According to hybrid DFT (HSE06), a defect pair of an Y atom occupying a Hf lattice site and an Al atom occupying a Hf lattice site in HZO (HfZrO4) [Pc, no. 7] (an ordered alloy) has a binding energy E_b for E_F = E_v + E_g/2 (> 0 is attractive) of -0.02 eV and a binding energy E_b for n-type limit, E_F = E_c (> 0 is attractive) of -0.02 eV.

At the hybrid DFT (HSE06) level, a defect pair of H at an interstitial site and a vacant Zn site in zincite (zinc(II) oxide) shows a binding energy E_b for p-type limit, E_F = E_v (> 0 is attractive) of 1.42 eV, a binding energy E_b for E_F = E_v + E_g/2 (> 0 is attractive) of 2.71 eV, a binding energy E_b for n-type limit, E_F = E_c (> 0 is attractive) of 2.71 eV and a binding energy E_b for neutral pair from neutral constituents (> 0 is attractive) of 4.06 eV.

According to PBE0, a defect pair of a S atom occupying a N lattice site and a Hf atom occupying an Al lattice site in wurtzite aluminum nitride has a binding energy E_b for (Hf(Al)–S(N)) (q = +2) formed from Hf(Al) (q = +1) + S(N) (q = +1) (> 0 is attractive) of -0.77 eV, a binding energy E_b for (Hf(Al)–S(N)) (q = +1) formed from Hf(Al) (q = 0) + S(N) (q = +1) (> 0 is attractive) of 0.36 eV and a binding energy E_b for (Hf(Al)–S(N)) (q = 0) formed from Hf(Al) (q = 0) + S(N) (q = 0) (> 0 is attractive) of 1.03 eV.

According to hybrid DFT (HSE06), S on P's site next to Zn on In's site in zinc-blende InP [F-43m] has a binding energy E_b for (S(P)–Zn(In)) (q = 0) formed from S(P) (q = +1) + Zn(In) (q = -1) (> 0 is attractive) of 0.45 eV.

According to hybrid DFT (HSE06), a defect pair of a F atom occupying an O lattice site and a B atom occupying a Si lattice site in sinoite (disilicon dinitride oxide) (remark: B_Si–F_O(-2) is lower with its parts further apart; the host may rearrange around B_Si–F_O(-2)) has a binding energy E_b for n-type limit, E_F = E_c (> 0 is attractive) of -1.47 eV.

At the PBE0 level, Si on In's site next to Zn on In's site in bixbyite In2O3 [Ia-3] shows a binding energy E_b for (Si(In)–Zn(In)) (q = +1) formed from Si(In) (q = +1) + Zn(In) (q = 0) (> 0 is attractive) of 0.76 eV and a binding energy E_b for (Si(In)–Zn(In)) (q = 0) formed from Si(In) (q = +1) + Zn(In) (q = -1) (> 0 is attractive) of 0.61 eV.

At the hybrid DFT (HSE06) level, a defect pair of a vacant Al site and a La atom occupying an Al lattice site in alpha-aluminium oxide (remark: La_Al–v_Al(0) can rearrange into a lower defect; the host may rearrange around La_Al–v_Al(0); La_Al–v_Al can rearrange into a lower defect; v_Al can rearrange into a lower defect) shows a binding energy E_b for neutral pair from neutral constituents (> 0 is attractive) of 2.54 eV.

According to hybrid DFT (HSE06), N on O's site next to Sn on In's site in InGaZnO4 [P2/m] (an ordered alloy) has a binding energy E_b for E_F = E_v + E_g/2 (> 0 is attractive) of -0.07 eV, a binding energy E_b for n-type limit, E_F = E_c (> 0 is attractive) of 0.56 eV and a binding energy E_b for neutral pair from neutral constituents (> 0 is attractive) of 1.42 eV.

According to PBE0, a defect pair of a C atom occupying an O lattice site and an Al atom occupying a Ga lattice site in β-gallia (remark: Al_Ga–C_O(+4) has rearranged away from the named sites) has a binding energy E_b for (Al(Ga)–C(O)) (q = +4) formed from Al(Ga) (q = 0) + C(O) (q = +4) (> 0 is attractive) of -0.19 eV.

At the PBE0 level, interstitial H next to interstitial N in monoclinic HfO2 [P21/c] (remark: the host may rearrange around H_i–N_i(-4); H_i–N_i(-4) may not be converged; H_i–N_i can rearrange into a lower defect; N_i(-3) can rearrange into a lower defect; the host may rearrange around N_i(-3); N_i can rearrange into a lower defect) shows a binding energy E_b for (H(i)–N(i)) (q = -4) formed from H(i) (q = -1) + N(i) (q = -3) (> 0 is attractive) of -0.30 eV.

According to DFT (r2SCAN), a defect pair of a vacant Si site and a S atom occupying a C lattice site in 4H-silicon carbide (remark: S_C–v_Si can rearrange into a lower defect; v_Si can rearrange into a lower defect) has a binding energy E_b for (S(C)–Va(Si)) (q = +1) formed from S(C) (q = +2) + Va(Si) (q = -1) (> 0 is attractive) of 3.41 eV, a binding energy E_b for (S(C)–Va(Si)) (q = 0) formed from S(C) (q = +2) + Va(Si) (q = -2) (> 0 is attractive) of 4.52 eV, a binding energy E_b for (S(C)–Va(Si)) (q = -1) formed from S(C) (q = +1) + Va(Si) (q = -2) (> 0 is attractive) of 5.11 eV and a binding energy E_b for (S(C)–Va(Si)) (q = -2) formed from S(C) (q = +1) + Va(Si) (q = -3) (> 0 is attractive) of 5.54 eV.

According to DFT (r2SCAN), a defect pair of O at an interstitial site and a substitutional S dopant in diamond cubic silicon [Fd-3m, no. 227] has a binding energy E_b for (S(Si)–O(i)) (q = +2) formed from S(Si) (q = +2) + O(i) (q = 0) (> 0 is attractive) of 0.43 eV, a binding energy E_b for (S(Si)–O(i)) (q = +1) formed from S(Si) (q = +1) + O(i) (q = 0) (> 0 is attractive) of 0.46 eV and a binding energy E_b for (S(Si)–O(i)) (q = 0) formed from S(Si) (q = 0) + O(i) (q = 0) (> 0 is attractive) of 0.41 eV.

According to PBE0, a defect pair of a Zr atom occupying an Y lattice site and a Si atom occupying an Y lattice site in cubic yttrium(III) oxide has a binding energy E_b for (Si(Y)–Zr(Y)) (q = +3) formed from Si(Y) (q = +2) + Zr(Y) (q = +1) (> 0 is attractive) of -0.24 eV, a binding energy E_b for (Si(Y)–Zr(Y)) (q = +2) formed from Si(Y) (q = +1) + Zr(Y) (q = +1) (> 0 is attractive) of -0.07 eV, a binding energy E_b for (Si(Y)–Zr(Y)) (q = 0) formed from Si(Y) (q = -1) + Zr(Y) (q = +1) (> 0 is attractive) of 0.57 eV, a binding energy E_b for (Si(Y)–Zr(Y)) (q = -1) formed from Si(Y) (q = -1) + Zr(Y) (q = 0) (> 0 is attractive) of 0.63 eV and a binding energy E_b for (Si(Y)–Zr(Y)) (q = -2) formed from Si(Y) (q = -1) + Zr(Y) (q = -1) (> 0 is attractive) of 0.47 eV.

At the hybrid DFT (HSE06) level, Ca on Zr's site next to La on Zr's site in monoclinic ZrO2 [P21/c] (remark: the host may rearrange around Ca_Zr–La_Zr(0); the host may rearrange around Ca_Zr(0)) shows a binding energy E_b for neutral pair from neutral constituents (> 0 is attractive) of 0.75 eV.

At the DFT (r2SCAN) level, a defect pair of a La atom occupying a Hf lattice site and a B atom occupying a Si lattice site in hafnon (hafnium orthosilicate) (remark: the host may rearrange around B_Si–La_Hf(+1)) shows a binding energy E_b for (B(Si)–La(Hf)) (q = +1) formed from B(Si) (q = +1) + La(Hf) (q = 0) (> 0 is attractive) of 0.90 eV.

At the hybrid DFT (HSE06) level, a defect pair of F at an interstitial site and a B atom occupying a Ge lattice site in zinc-blende SiGe (an ordered alloy) (remark: B_Ge–F_i(0) can rearrange into a lower defect; B_Ge–F_i can rearrange into a lower defect; F_i can rearrange into a lower defect) shows a binding energy E_b for E_F = E_v + E_g/2 (> 0 is attractive) of 0.31 eV and a binding energy E_b for neutral pair from neutral constituents (> 0 is attractive) of 1.40 eV.